{"formula": "a-Ge-Se-Ga (33 at.% Se and 29 at.% Ga, balance Ge)", "xc": "r2SCAN+rVV10", "remark": "a learned potential made the glass", "phonon contribution to the entropy at 300 K [k_B per atom]": 4.39, "phonon zero-point energy [meV/atom]": 29.5}